Computed values

Bi6Zn2Ru8O27 in C2 by r²SCAN => net spin moment with SOC 0.16 μB per formula unit
LiBa2NpO6 in C2/m by r²SCAN => oxygen 2p occupation number per atom 4.8, O 2p-band center vs. VBM (occupied states) -1.97 eV
Mg2Pd5 in C2/c by r²SCAN => ε′(633 nm) -7.4, dielectric loss factor ε″ at 633 nm wavelength 20
Fe5CoRh2 in P4/mmm by MACE-MPA-0 (machine-learned potential) => formation energy per atom -0.03 eV per atom